Calculated properties

Ca<sub>5</sub>Al<sub>2</sub> intermetallic (R-3m, No. 166) by r2SCAN meta-GGA => mean Bader charge (Ca) 1.21 e, mean Bader charge (Al) -3.04 e
ErB2C2 (No. 127) by r2SCAN meta-GGA => mean phonon frequency (Er) 117 cm-1, mean phonon frequency (B) 717 cm-1, mean phonon frequency (C) 695 cm-1